Calculated properties

stannite copper zinc silicon sulfide (I4̄2m), Hᵢ center
functional: r²SCAN with HSE06 band edges
ZPL (h⁺ capture at q = 0): 1.53 eV
reorganisation energy λ for hole capture by a centre of charge 0: 1.27 eV

InSbS3 (Pnma), interstitial In
functional: r²SCAN+rVV10 with HSE06 band edges
remark: further charges may be stable
ZPL (h⁺ capture at q = +1): 1.26 eV
reorganisation energy λ for hole capture by a centre of charge +1: 0.40 eV
average vibrational quantum for hole capture by a center of charge +1: 20 meV
classical energy barrier for hole capture by multiphonon emission at charge +1: 0.47 eV
emission peak energy for radiative hole capture in charge state +1: 0.87 eV
emission linewidth at 300 K for hole capture by the +1 charge state: 0.35 eV

ordered Ga₀.₂₅Al₀.₇₅N (Pm), N_Ga center
functional: r²SCAN with HSE06 band edges
ZPL (h⁺ capture at q = -1): 2.53 eV
reorganisation energy λ for hole capture by a centre of charge -1: 0.65 eV
average vibrational quantum for hole capture by a center of charge -1: 78 meV
classical energy barrier for hole capture by multiphonon emission at charge -1: 1.38 eV
emission peak energy for radiative hole capture in charge state -1: 1.89 eV
emission linewidth at 300 K for hole capture by the -1 charge state: 0.56 eV

Mg4P6N12S (I-43m), Al on Mg's site
functional: r²SCAN with HSE06 band edges
ZPL (h⁺ capture at q = -1): 5.20 eV
reorganisation energy λ for hole capture by a centre of charge -1: 1.62 eV
emission peak energy for radiative hole capture in charge state -1: 3.58 eV
emission linewidth at 300 K for hole capture by the -1 charge state: 0.78 eV

orthorhombic dicalcium silicide, N_Si center
functional: r²SCAN with HSE06 band edges
E_ZPL (electron capture, initial charge +1): 0.53 eV
classical nonradiative multiphonon (NMP) barrier for electron capture in charge state +1: 0.04 eV

Ra₂In₂O₅ (Ima2), vanadium on the In site, on the 4b lattice site at 0.25, 0.56, 0.02
functional: r²SCAN with HSE06 band edges
remark: further charges may be stable
ZPL (h⁺ capture at q = +1): 1.56 eV
reorganisation energy λ for hole capture by a centre of charge +1: 0.88 eV
average vibrational quantum for hole capture by a center of charge +1: 75 meV
lower bound on the electron–phonon coupling strength (Huang–Rhys S) for hole capture at defect charge +1: 11.7

cubic Sc2O3 (Ia-3), As on O's site
functional: r²SCAN with HSE06 band edges
remark: further charges may be stable
ZPL (h⁺ capture at q = -1): 3.48 eV

wurtzite ZnO (P63mc), Ag on Zn's site
functional: HSE
E_ZPL (electron capture, initial charge 0): 1.39 eV
reorganization energy for electron capture by the q = 0 defect: 0.77 eV
average vibrational quantum for electron capture by a centre of charge 0: 61 meV
Huang–Rhys factor S (lower bound, electron capture, q = 0): 12.6
classical nonradiative multiphonon (NMP) barrier for electron capture in charge state 0: 0.13 eV
vertical emission energy for radiative electron capture by the 0 state: 0.63 eV

aluminum tantalate (Pbcn), Cl_O center, Wyckoff position 8d at (0.23, 0.19, 0.08)
functional: r²SCAN with HSE06 band edges
remark: further charges may be stable
ZPL (h⁺ capture at q = 0): 4.42 eV
reorganisation energy λ for hole capture by a centre of charge 0: 0.82 eV
average vibrational quantum for hole capture by a center of charge 0: 88 meV
lower bound on the electron–phonon coupling strength (Huang–Rhys S) for hole capture at defect charge 0: 9.2
classical energy barrier for hole capture by multiphonon emission at charge 0: 3.97 eV
emission peak energy for radiative hole capture in charge state 0: 3.60 eV

RhPSe (P213), P vacancy
functional: r²SCAN with HSE06 band edges
remark: further charges may be stable
E_ZPL (electron capture, initial charge +1): 1.00 eV
reorganization energy for electron capture by the q = +1 defect: 0.06 eV
vertical emission energy for radiative electron capture by the +1 state: 0.95 eV
free-to-bound emission linewidth at 300 K (electron capture in charge state +1): 0.13 eV

SrIn2Se4 (Fddd), Sr on In's site, site 32h at 0.09 0.0 0.95
functional: r²SCAN+rVV10 with HSE06 band edges
remark: further charges may be stable
E_ZPL (electron capture, initial charge 0): 1.73 eV
reorganization energy for electron capture by the q = 0 defect: 0.57 eV
average vibrational quantum for electron capture by a centre of charge 0: 19 meV
Huang–Rhys factor S (lower bound, electron capture, q = 0): 29.8
classical nonradiative multiphonon (NMP) barrier for electron capture in charge state 0: 0.59 eV
vertical emission energy for radiative electron capture by the 0 state: 1.16 eV

hexagonal La2O3 (P-3m1), Au on La's site
functional: HSE
E_ZPL (electron capture, initial charge +3): 4.54 eV
reorganization energy for electron capture by the q = +3 defect: 1.33 eV
average vibrational quantum for electron capture by a centre of charge +3: 91 meV
Huang–Rhys factor S (lower bound, electron capture, q = +3): 14.7
classical nonradiative multiphonon (NMP) barrier for electron capture in charge state +3: 1.94 eV
vertical emission energy for radiative electron capture by the +3 state: 3.21 eV

CsPrS₂ (R3̄m), V_Pr center
functional: r²SCAN+rVV10 with HSE06 band edges
remark: further charges may be stable
E_ZPL (electron capture, initial charge -2): 1.52 eV
reorganization energy for electron capture by the q = -2 defect: 0.54 eV
average vibrational quantum for electron capture by a centre of charge -2: 21 meV
Huang–Rhys factor S (lower bound, electron capture, q = -2): 26.2
classical nonradiative multiphonon (NMP) barrier for electron capture in charge state -2: 0.44 eV
vertical emission energy for radiative electron capture by the -2 state: 0.98 eV

CdInPS (R3m), V_P center
functional: r²SCAN+rVV10 with HSE06 band edges
remark: further charges may be stable
ZPL (h⁺ capture at q = 0): 1.03 eV
reorganisation energy λ for hole capture by a centre of charge 0: 0.46 eV
average vibrational quantum for hole capture by a center of charge 0: 15 meV
lower bound on the electron–phonon coupling strength (Huang–Rhys S) for hole capture at defect charge 0: 30.0
classical energy barrier for hole capture by multiphonon emission at charge 0: 0.17 eV
emission peak energy for radiative hole capture in charge state 0: 0.57 eV

Ca4Al2Si2O11 (C2), N on O's site, site 4c at 0.02 0.79 0.75
functional: r²SCAN with HSE06 band edges
E_ZPL (electron capture, initial charge 0): 4.76 eV
reorganization energy for electron capture by the q = 0 defect: 1.47 eV
average vibrational quantum for electron capture by a centre of charge 0: 75 meV
Huang–Rhys factor S (lower bound, electron capture, q = 0): 19.6
vertical emission energy for radiative electron capture by the 0 state: 3.29 eV